DFT results

[r2SCAN] LaGaSi (space group I41md): electrons per atom (filled shells, La 5d) = 2.2, band centre from the Fermi level (filled shells, La 5d) = -2.34 eV, electrons per atom (filled shells, La 4f) = 0.1, band centre from the Fermi level (filled shells, La 4f) = -1.98 eV, electrons per atom (filled shells, Ga 4s) = 1.0, band centre from the Fermi level (filled shells, Ga 4s) = -7.52 eV
[r2SCAN] PbPu₃ (space group Pm3̄m, #221): electrons per atom (filled shells, Pu 6d) = 2.1, band centre from the Fermi level (filled shells, Pu 6d) = -1.98 eV, electrons per atom (filled shells, Pu 5f) = 5.4, band centre from the Fermi level (filled shells, Pu 5f) = -1.22 eV, electrons per atom (filled shells, Pb 6s) = 1.2, band centre from the Fermi level (filled shells, Pb 6s) = -8.89 eV
[r2SCAN] Ca2Rh3PtAs4 (space group P-4m2): electrons per atom (filled shells, Rh 4d) = 8.4, band centre from the Fermi level (filled shells, Rh 4d) = -2.93 eV, electrons per atom (filled shells, Pt 5d) = 8.9, band centre from the Fermi level (filled shells, Pt 5d) = -3.88 eV, electrons per atom (filled shells, As 4s) = 1.7, band centre from the Fermi level (filled shells, As 4s) = -12.00 eV
[r2SCAN] Ga₄Au₂Y (space group Pnma, #62): electrons per atom (filled shells, Ga 4p) = 2.2, band centre from the Fermi level (filled shells, Ga 4p) = -3.84 eV
[r2SCAN] Ra2HfSnO6 (space group Fm-3m): electrons per atom (filled shells, Hf 5d) = 1.8, band centre from the valence band top (filled shells, Hf 5d) = -2.62 eV, electrons per atom (filled shells, Sn 5s) = 0.6, band centre from the valence band top (filled shells, Sn 5s) = -6.19 eV, electrons per atom (filled shells, Sn 5p) = 1.0, band centre from the valence band top (filled shells, Sn 5p) = -3.61 eV
[r2SCAN] Ag2HgF5 (space group C2/c): electrons per atom (filled shells, Ag 4d) = 9.6, band centre from the Fermi level (filled shells, Ag 4d) = -2.02 eV, electrons per atom (filled shells, Hg 5d) = 9.9, band centre from the Fermi level (filled shells, Hg 5d) = -5.03 eV, electrons per atom (filled shells, F 2p) = 5.7, band centre from the Fermi level (filled shells, F 2p) = -3.90 eV
[r2SCAN] Pd₂MgSb₂ (space group Pmmn, #59): electrons per atom (filled shells, Pd 4d) = 9.5, band centre from the Fermi level (filled shells, Pd 4d) = -3.62 eV, electrons per atom (filled shells, Sb 5s) = 1.7, band centre from the Fermi level (filled shells, Sb 5s) = -9.66 eV, electrons per atom (filled shells, Sb 5p) = 3.5, band centre from the Fermi level (filled shells, Sb 5p) = -3.81 eV
[r2SCAN] MgKCsH₄ (space group Cmcm, #63): electrons per atom (filled shells, Cs 5p) = 6.0, band centre from the valence band top (filled shells, Cs 5p) = -7.71 eV, electrons per atom (filled shells, K 3p) = 6.0, band centre from the valence band top (filled shells, K 3p) = -13.28 eV, electrons per atom (filled shells, H 1s) = 1.6, band centre from the valence band top (filled shells, H 1s) = -1.23 eV
[r2SCAN] PaZn₂Cs₃O₆ (space group P3̄m1, #164): electrons per atom (filled shells, Cs 5p) = 5.9, band centre from the valence band top (filled shells, Cs 5p) = -7.89 eV, electrons per atom (filled shells, Zn 3d) = 9.9, band centre from the valence band top (filled shells, Zn 3d) = -5.30 eV, electrons per atom (filled shells, Pa 6d) = 1.7, band centre from the valence band top (filled shells, Pa 6d) = -2.90 eV
[r²SCAN+rVV10] C₁₀H₁₀Cl₂O₃ (space group P2₁, #4): electrons per atom (filled shells, Cl 3p) = 5.1, band centre from the valence band top (filled shells, Cl 3p) = -2.84 eV
[r²SCAN+U] LiCoC₂O₆ (space group R3̄, #148): electrons per atom (filled shells, Co 3d) = 7.2, band centre from the valence band top (filled shells, Co 3d) = -1.93 eV, electrons per atom (filled shells, C 2p) = 1.4, band centre from the valence band top (filled shells, C 2p) = -6.23 eV, electrons per atom (filled shells, O 2p) = 4.8, band centre from the valence band top (filled shells, O 2p) = -3.45 eV
[r2SCAN] Sc₂YAs (space group Cmcm, #63): electrons per atom (filled shells, As 4p) = 4.0, band centre from the Fermi level (filled shells, As 4p) = -3.72 eV
[r²SCAN+U] VLaF₆ (space group Fm3̄m, #225): electrons per atom (filled shells, La 5d) = 0.8, band centre from the valence band top (filled shells, La 5d) = -5.17 eV, electrons per atom (filled shells, La 4f) = 0.2, band centre from the valence band top (filled shells, La 4f) = -4.58 eV, electrons per atom (filled shells, V 3d) = 2.9, band centre from the valence band top (filled shells, V 3d) = -2.31 eV
[r2SCAN] Tl₂PdEu (space group Cmcm, #63): electrons per atom (filled shells, Eu 5d) = 1.5, band centre from the Fermi level (filled shells, Eu 5d) = -3.23 eV, electrons per atom (filled shells, Eu 4f) = 6.9, band centre from the Fermi level (filled shells, Eu 4f) = -0.38 eV, electrons per atom (filled shells, Pd 4d) = 9.3, band centre from the Fermi level (filled shells, Pd 4d) = -2.97 eV
[r2SCAN] RbC₂N₃ (space group P2₁/c, #14): electrons per atom (filled shells, Rb 4p) = 6.0, band centre from the valence band top (filled shells, Rb 4p) = -9.31 eV, electrons per atom (filled shells, C 2p) = 2.0, band centre from the valence band top (filled shells, C 2p) = -5.13 eV, electrons per atom (filled shells, N 2p) = 3.8, band centre from the valence band top (filled shells, N 2p) = -3.01 eV
[r2SCAN] SnPd₁₂Mn₃ (space group P4/mmm, #123): electrons per atom (filled shells, Sn 5p) = 2.4, band centre from the Fermi level (filled shells, Sn 5p) = -4.27 eV
[r2SCAN] CuMg₂Sc (space group Cmcm, #63): electrons per atom (filled shells, Sc 3d) = 2.0, band centre from the Fermi level (filled shells, Sc 3d) = -1.33 eV, electrons per atom (filled shells, Cu 3d) = 9.8, band centre from the Fermi level (filled shells, Cu 3d) = -3.37 eV
[r2SCAN] SnAgLi₂F₈ (space group Cmmm, #65): electrons per atom (filled shells, F 2p) = 5.7, band centre from the valence band top (filled shells, F 2p) = -3.13 eV
[r²SCAN+rVV10] Bi₂AlLa (space group P6/mmm, #191): electrons per atom (filled shells, La 5d) = 2.1, band centre from the Fermi level (filled shells, La 5d) = -2.11 eV, electrons per atom (filled shells, La 4f) = 0.2, band centre from the Fermi level (filled shells, La 4f) = -1.24 eV, electrons per atom (filled shells, Al 3p) = 2.0, electrons per atom (filled shells, Bi 6s) = 1.7
[r2SCAN] AcCs₂IO₆ (space group R3̄m, #166): electrons per atom (filled shells, I 5p) = 1.4, band centre from the valence band top (filled shells, I 5p) = -5.64 eV, electrons per atom (filled shells, O 2p) = 4.9, band centre from the valence band top (filled shells, O 2p) = -1.95 eV
[r2SCAN] GaPdSc₃ (space group Cmcm, #63): electrons per atom (filled shells, Ga 4p) = 2.8, band centre from the Fermi level (filled shells, Ga 4p) = -2.31 eV
[r²SCAN+U+rVV10] PbMnO3 (space group P2/c): electrons per atom (filled shells, O 2p) = 4.9, band centre from the Fermi level (filled shells, O 2p) = -4.33 eV
[r²SCAN+rVV10] In₂ScYTe₄ (space group P2/m, #10): electrons per atom (filled shells, Y 4d) = 1.9, electrons per atom (filled shells, Sc 3d) = 1.7, band centre from the Fermi level (filled shells, Sc 3d) = -3.15 eV, electrons per atom (filled shells, In 5s) = 1.9, band centre from the Fermi level (filled shells, In 5s) = -4.37 eV, electrons per atom (filled shells, In 5p) = 1.1
[r²SCAN+U] VLiCl₃ (space group C2/m, #12): electrons per atom (filled shells, V 3d) = 3.6, band centre from the valence band top (filled shells, V 3d) = -0.80 eV, electrons per atom (filled shells, Cl 3p) = 5.6, band centre from the valence band top (filled shells, Cl 3p) = -3.67 eV
[r2SCAN] Ru₄DyB₄ (space group I4₁/acd, #142): electrons per atom (filled shells, Dy 5d) = 2.0, band centre from the Fermi level (filled shells, Dy 5d) = -2.97 eV, electrons per atom (filled shells, Ru 4d) = 7.2, band centre from the Fermi level (filled shells, Ru 4d) = -2.83 eV, electrons per atom (filled shells, B 2p) = 2.4, band centre from the Fermi level (filled shells, B 2p) = -4.24 eV
[r2SCAN] TaScP₂ (space group R3m, #160): electrons per atom (filled shells, Sc 3d) = 1.9, band centre from the Fermi level (filled shells, Sc 3d) = -3.42 eV, electrons per atom (filled shells, Ta 5d) = 4.1, band centre from the Fermi level (filled shells, Ta 5d) = -3.38 eV, electrons per atom (filled shells, P 3p) = 3.8, band centre from the Fermi level (filled shells, P 3p) = -4.12 eV
[r2SCAN] Ba4CeZr3O12 (space group Im-3m): electrons per atom (filled shells, Ba 5p) = 5.9, band centre from the valence band top (filled shells, Ba 5p) = -10.86 eV, electrons per atom (filled shells, Ce 5d) = 1.6, band centre from the valence band top (filled shells, Ce 5d) = -2.63 eV, electrons per atom (filled shells, Ce 4f) = 0.9, band centre from the valence band top (filled shells, Ce 4f) = -1.19 eV
[r²SCAN+rVV10] SrLiRb₂Cl₅ (space group Cmc2₁, #36): electrons per atom (filled shells, Rb 4p) = 6.0, band centre from the valence band top (filled shells, Rb 4p) = -8.20 eV, electrons per atom (filled shells, Cl 3p) = 5.8, band centre from the valence band top (filled shells, Cl 3p) = -0.95 eV
[r2SCAN] AgGaAl6 (space group P4/mmm): electrons per atom (filled shells, Ag 4d) = 9.7, band centre from the Fermi level (filled shells, Ag 4d) = -5.87 eV, electrons per atom (filled shells, Ga 4s) = 1.2, band centre from the Fermi level (filled shells, Ga 4s) = -5.84 eV, electrons per atom (filled shells, Ga 4p) = 2.1, band centre from the Fermi level (filled shells, Ga 4p) = -4.25 eV
[r2SCAN] ZnRhMn (space group Cm, #8): electrons per atom (filled shells, Mn 3d) = 5.6, band centre from the Fermi level (filled shells, Mn 3d) = -3.10 eV, electrons per atom (filled shells, Rh 4d) = 8.6, band centre from the Fermi level (filled shells, Rh 4d) = -2.57 eV, electrons per atom (filled shells, Zn 3d) = 10, band centre from the Fermi level (filled shells, Zn 3d) = -7.45 eV
[r2SCAN] Hf (space group Fmm2, #42): electrons per atom (filled shells, Hf 5d) = 3.0, band centre from the Fermi level (filled shells, Hf 5d) = -1.55 eV
[r²SCAN+rVV10] LiBa2CuAs2 (space group P-6m2): electrons per atom (filled shells, As 4p) = 4.8, band centre from the valence band top (filled shells, As 4p) = -1.88 eV